First-principles data

Calculations on Ni$_2$CuAu in I-4m2 with r²SCAN + spin-orbit coupling yield an orbital moments (spins along c, Au) of 0.025 μB and an orbital moments (spins along a, Au) of 0.021 μB.
Calculations on the (110) surface of Y$_2$ZnS$_4$ in Pnma (terminated by 2 S, with ZnS$_2$ beneath, from the bulk band edges) with HSE06 hybrid DFT yield a surface electron affinity of 3.68 eV.
With r²SCAN + spin-orbit coupling, we obtain for holes in AgBiF4 in P4/mmm (remark: The holes are so heavy that they may hop rather than move in bands, which the calculation assumes) a highest power factor over relaxation time (300 K) of 7.8 ×10¹⁰ W/(m K² s), a highest power factor over relaxation time (600 K) of 8.4 ×10¹⁰ W/(m K² s) and a highest power factor over relaxation time (900 K) of 7.8 ×10¹⁰ W/(m K² s).
With DFT (PBEsol), we obtain for IrSbTe in Pca21 an elastic Debye temperature of 324.4 K.
Calculations on Na$_2$PtIr$_2$S$_6$ in C2/m with r2SCAN meta-GGA yield an energy above hull of 0.0 meV/atom, a cohesive energy of 4.38 eV/atom, a density of 6.32 g/cm³ and a formation energy with spin-orbit coupling of -0.761 eV/atom.
With r2SCAN meta-GGA, we obtain for V$_5$Mn$_6$Al in Immm a field gradient Vzz (Al) of 0.26 ×10²¹ V/m², a field gradient's asymmetry (Al) of 0.09, a quadrupole coupling size (Al) of 0.926 MHz and a highest NQR line (Al) of 0.277 MHz.
With r²SCAN+rVV10, we obtain for BaP$_2$S$_6$ in C2/c an energy above hull of 82 meV/atom, a cohesive energy of 3.87 eV/atom and a density of 2.80 g/cm³.
Calculations on HfZrO4 in Cmmm (at 600 K) with r2SCAN meta-GGA yield a median free path (heat carriers) of 14 nm, a median speed (heat carriers) of 3.5 km/s and a median lifetime (heat carriers) of 3.8 ps.
With r2SCAN meta-GGA, we obtain for TiNbMoRh in P4mm a quadrupole coupling size (Nb) of 7.09 MHz, a highest NQR line (Nb) of 1.18 MHz, a field gradient Vzz (Mo) of 7.83 ×10²¹ V/m², a field gradient's asymmetry (Mo) of 0.00, a quadrupole coupling size (Mo) of 4.16 MHz and a highest NQR line (Mo) of 1.25 MHz.
Calculations on A15 Ti3Ir in Pm-3n with DFT (PBEsol) yield an energy of formation of -0.58 eV per atom.
With r2SCAN meta-GGA, we obtain for a neutral missing Co atom (VCo) in L21 Co$_2$TiSn (Co-rich chemical potentials) a unrelaxed formation energy of 1.02 eV and a change of net moment of -3 μB.
Calculations on Ti$_2$In in P6$_3$/mmc with DFT (PBEsol) yield an elastic constant C33 of 231.3 GPa, an elastic constant C44 of 50.71 GPa, a Poisson's ratio (Hill average) of 0.300, a longitudinal speed of sound in a polycrystal of 5.364 km/s, a transverse speed of sound in a polycrystal of 2.868 km/s and an elastic Debye temperature of 364.8 K.
Calculations on CuInMo$_2$O$_8$ in C2/c with r2SCAN meta-GGA yield a rms displacement at 298 K (Cu, a) of 0.096 Å, a rms displacement at 298 K (Cu, b) of 0.112 Å, a rms displacement at 298 K (Cu, c) of 0.082 Å, a rms displacement at 298 K (In, a) of 0.069 Å, a rms displacement at 298 K (In, b) of 0.078 Å and a rms displacement at 298 K (In, c) of 0.075 Å.
With MACE-MPA-0 (machine-learned potential), we obtain for Fe$_4$GaAlSn$_2$ in Pmmm (remark: doubtful: it relaxed to a cell whose proportions differ from the given one's by over 8%) a bulk modulus of 114 GPa.
Calculations on Mn5B3 in I4/mcm (u: 6.7, j: 0.91, double counting: fixed, bands: pbesol, kelvin: 600) with PBEsol+DMFT at 600 K with U = 6.7 eV, J = 0.91 eV and a fixed double counting yield a magnetic ions' share of the states at the poorer edge of the gap by DMFT, taken as 0 if there is no gap or a wide band sets it of 0.00 %.
With r²SCAN with HSE06 band edges, we obtain for B on the C site (BC) in Ho$_2$Si$_4$CN$_6$ in P2$_1$/c a zero phonon line (electron capture at charge 0) of 3.17 eV, a relaxation energy (electron capture at charge 0) of 0.89 eV, a mean phonon energy (electron capture at charge 0) of 79 meV, an emission peak if radiative (electron capture at charge 0) of 2.27 eV and an emission width at 300 K (electron capture at charge 0) of 0.66 eV.
With r2SCAN meta-GGA, we obtain for AgAu2F8 in C2 a sizes of spin moments (with spin-orbit coupling, Ag) of 0.47 μB and a net spin moment (with spin-orbit coupling) of 0.93 μB per formula unit.
Calculations on Mo on the Zr site (MoZr) in monoclinic ZrO$_2$ with the study of a defect in HSE06 (with r²SCAN's lattice and size correction) yield a defect's donor level by HSE06, below the conduction-band bottom of 2.59 eV, a defect's acceptor level by HSE06, above the valence-band top of 4.63 eV and a defect's deepest level by HSE06, from the nearer band edge of 2.59 eV.
Calculations on positive charge carriers (holes) in chalcopyrite-type ZnSnP$_2$ with r²SCAN + spin-orbit coupling yield a highest power factor over relaxation time (300 K) of 15 ×10¹⁰ W/(m K² s), a highest power factor over relaxation time (600 K) of 43 ×10¹⁰ W/(m K² s) and a highest power factor over relaxation time (900 K) of 76 ×10¹⁰ W/(m K² s).
Calculations on La2NiO4 in P42/ncm with r²SCAN+U yield a rms displacement along one axis at 298 K (La) of 0.074 Å, a rms displacement along one axis at 298 K (Ni) of 0.073 Å and a rms displacement along one axis at 298 K (O) of 0.096 Å.
Calculations on In on the Ag site (InAg) in AgZnGaTe$_3$ in Cm with the study of a defect in DD-RSH-CAM (in r²SCAN+rVV10's lattice) yield a defect's donor level by DD-RSH-CAM, below the conduction-band bottom of 0.36 eV and a defect's deepest level by DD-RSH-CAM, from the nearer band edge of 0.36 eV.
With r2SCAN meta-GGA, we obtain for Sc$_2$InGaO$_6$ in P-3m1 an energy of formation of -2.73 eV per atom.
Calculations on CrVO$_3$ in C2 with r²SCAN+U yield an electron density of states mass of 16 m_e, an effective density of conduction states at 300 K of 1.5e+21 per cm³, a distance to the next conduction band of its spin of 0.13 eV, a hole mass of 7.0 m_e, a hole density of states mass of 9.2 m_e and an effective density of valence states at 300 K of 7e+20 per cm³.
With r²SCAN+rVV10, we obtain for Rb3K3Te4Se2 in P-62m an energy above hull of 38 meV/atom, a cohesive energy of 2.75 eV/atom, a density of 3.48 g/cm³ and a formation energy with spin-orbit coupling of -1.023 eV/atom.